Computed values

Q: What does r2SCAN meta-GGA give for Nb₂Pd₈Ge (Immm)?
A: The small-sphere absorption in water over the 400–700 nm range is 9.2 μm²/μm³ and the small-sphere absorption in water over the 700–1350 nm range is 3.4 μm²/μm³.

Task: estimate the r2SCAN meta-GGA result for Zr6InAl (Pm-3).
Answer: small-sphere absorption in water over the 400–700 nm range 16 μm²/μm³ and small-sphere absorption in water over the 700–1350 nm range 4.1 μm²/μm³

Task: estimate the r2SCAN meta-GGA result for Hf₃ZrPt₂ (P4mm).
Answer: small-sphere absorption in water over the 400–700 nm range 14 μm²/μm³ and small-sphere absorption in water over the 700–1350 nm range 5.0 μm²/μm³

Q: What does r2SCAN meta-GGA give for Sc₂Ni₂Si (C2/c)?
A: The small-sphere absorption in water over the 400–700 nm range is 17 μm²/μm³ and the small-sphere absorption in water over the 700–1350 nm range is 5.7 μm²/μm³.

Task: estimate the r2SCAN meta-GGA result for LaNiIn₄ (Cmcm).
Answer: small-sphere absorption in water over the 400–700 nm range 14 μm²/μm³ and small-sphere absorption in water over the 700–1350 nm range 4.3 μm²/μm³

Task: estimate the r2SCAN meta-GGA result for Ba₄Ga₅ (P6₃/mmc).
Answer: small-sphere absorption in water over the 400–700 nm range 16 μm²/μm³ and small-sphere absorption in water over the 700–1350 nm range 4.9 μm²/μm³

Task: estimate the r2SCAN meta-GGA result for cubic Laves phase TmIr₂.
Answer: small-sphere absorption in water over the 400–700 nm range 11 μm²/μm³ and small-sphere absorption in water over the 700–1350 nm range 3.3 μm²/μm³

Q: What does r2SCAN meta-GGA give for Y₂Pd₃PtIn₂ (P3m1)?
A: The small-sphere absorption in water over the 400–700 nm range is 26 μm²/μm³ and the small-sphere absorption in water over the 700–1350 nm range is 5.5 μm²/μm³.

Q: What does r2SCAN meta-GGA give for Sr₃ZnRhO₆ (R3̄c)?
A: The small-sphere absorption in water over the 400–700 nm range is 2.4 μm²/μm³ and the small-sphere absorption in water over the 700–1350 nm range is 3.0 μm²/μm³.

Task: estimate the r2SCAN meta-GGA result for V₂Zn₃ (I4/mmm).
Answer: small-sphere absorption in water over the 400–700 nm range 8.7 μm²/μm³ and small-sphere absorption in water over the 700–1350 nm range 4.4 μm²/μm³

Q: What does r2SCAN meta-GGA give for RhCuSi (P4/nmm)?
A: The small-sphere absorption in water over the 400–700 nm range is 11 μm²/μm³ and the small-sphere absorption in water over the 700–1350 nm range is 4.2 μm²/μm³.